Simulation summary

According to r²SCAN, S<sub>4</sub>SnSr<sub>2</sub> (Ama2) has a Frohlich mass (hole) of 1.9 m_e and a Frohlich mass (electron) of 0.51 m_e.

According to r²SCAN, Fe<sub>4</sub>NdSb<sub>12</sub> (Im-3) (remark: 4f moments left out) has a log moment slope with log volume of 5.24 and a hydrostatic bulk modulus of 76.0 GPa.

According to GGA-PBEsol, BCIn<sub>2</sub>Ir<sub>2</sub>Ni<sub>4</sub> (I4/mmm) has a density of states within about 0.4 eV of the Fermi level of 0.515 states/eV per atom, a shear modulus (Hill average) of 47.76 GPa, a Young's modulus (Hill average) of 133.6 GPa, a highest zone-centre vibration of the computed cell of 859.7 cm⁻¹, an energy of mixing from IrNi2InB and IrNi2InC in the P4/mmm structure of -0.687 meV/atom and a Poisson's ratio (Hill average) of 0.398.

At the MS-B86bl level, Cd substituting for Ag in Fr3Ag3Sb2 (R-3m) (1 in 12) (remark: doubtful: it includes the strain energy of another functional's geometry) shows a substitution energy of 0.69 eV.

According to r²SCAN, AgAlCr<sub>4</sub>Se<sub>8</sub> (F-43m) has a density of 5.38 g/cm³, an energy above competing phases of -15 meV/atom and a cohesive energy of 3.72 eV/atom.

According to PET-OMAD-S+D3(BJ) (machine-learned potential), GaBrCl2 (P1) has a lowest optical phonon at the zone centre (negative if imaginary) of 75.17 cm⁻¹.

At the r²SCAN level, SnP2N4 (Cmm2) (at 600 K) shows a lattice thermal conductivity within one 100 nm grain (a) of 3.4 W/(m K), a lattice thermal conductivity within one 100 nm grain (b) of 3.4 W/(m K) and a lattice thermal conductivity within one 100 nm grain (c) of 3.1 W/(m K).

At the r²SCAN+rVV10 level, CeKLiSe<sub>3</sub> (P2<sub>1</sub>/m) shows a formation energy of -1.67 eV per atom.

According to HSE, the N<sub>5</sub>Nb<sub>4</sub>(100) surface (I4/m) (10.2 Å thick layer) has a calculated band gap of 0.00 eV.

At the WC level, LuNaTe<sub>2</sub> (R-3m) shows an electron effective mass of 0.43 electron masses.

According to r²SCAN, Li3Sr2TaN4 (Pnnm) has an elastic constant (C11) of 182 GPa, an elastic constant (C12) of 52.3 GPa, an elastic constant (C13) of 68.1 GPa, an elastic constant (C22) of 172 GPa, an elastic constant (C23) of 46.1 GPa and an elastic constant (C33) of 153 GPa.

At the HSE06 with spin-orbit coupling where it matters, averaged at 300 K, over all directions level, zinc-blende boron arsenide shows a mean hole mass in HSE06 of 0.33 mₑ.

At the PBE+D3 level, Mg7Si4O14(OH)2 (C2) shows a lattice constant a of 10.229 Å, a lattice constant b of 11.634 Å, a lattice constant c of 5.682 Å and a cell angle β of 126.51 degrees.

At the HSE12s level, a Zr-on-Pt substitution (Zr<sub>Pt</sub>) in Cu3Au-type Pt<sub>3</sub>Ti (Zr doping level: 16.7%) shows a density of states within about 0.4 eV of the Fermi level of 0.591 states/eV per atom.

At the HSE06+D3(BJ) level, PtS<sub>4</sub>Ti (P-3m1) (lattice fixed to that of TiPtSe<sub>4</sub>) shows a calculated band gap of 0.87 eV.

At the r²SCAN level, AuPbSm (P6<sub>3</sub>/mmc) shows a colour CIELAB (L*) of 76, a colour CIELAB (a*) of 1, a colour CIELAB (b*) of 0.00 and a colour CIELAB (C*) of 1.

According to r²SCAN+SOC, the AuInZr(11-20) surface (P6<sub>3</sub>mc) (4.6 Å thick layer) has a density of states within about 0.2 eV of the Fermi level of 0.925 states/eV per atom.

According to r²SCAN, Cd<sub>2</sub>F<sub>2</sub>O<sub>3</sub>Se (Pnma) has an electron effective mass of 1.40 electron masses.

At the LDA level, Ti2N2S (P-3m1) shows a density of states within about 0.2 eV of the Fermi level of 0.061 states/eV per atom.

At the r²SCAN level, the Ag<sub>2</sub>B<sub>2</sub>S<sub>3</sub>Se(11-1) surface (C2) shows a surface energy of 0.21 J/m².

According to r²SCAN, Ce<sub>2</sub>LiNa<sub>3</sub>O<sub>6</sub> (C2/m) has an electron density of states mass of 17 m_e, an effective density of conduction states at 300 K of 1.8e+21 per cm³, a distance to the next conduction band of 0.06 eV, a hole mass of 3.2 m_e, a hole density of states mass of 4.5 m_e and an effective density of valence states at 300 K of 2.4e+20 per cm³.

According to r²SCAN with HSE06 band edges, Y5Si3 on Si(001), with segregated Au (remark: this method failed its lab check) has an electron barrier of 0.23 eV and a hole barrier of 0.89 eV.

At the PET-OMAD-S (machine-learned potential) level, AgMg<sub>2</sub>Y (F-43m) shows a bulk modulus of 52 GPa.

At the r²SCAN level, indium bismuthide (InBi) (I4<sub>1</sub>md) shows a ratio of the second-greatest to the greatest of the three principal plasma energies of 1, a share of sunlight that a flat surface absorbs of 25 %, a transmittance of daylight through a film 10 nm thick of 12 %, a plasmonic quality −ε1/ε2 at 633 nm of 0.62, a reflectance at 633 nm of 75 % and a contrast of the reflectance between polarisations at 633 nm of 1 points.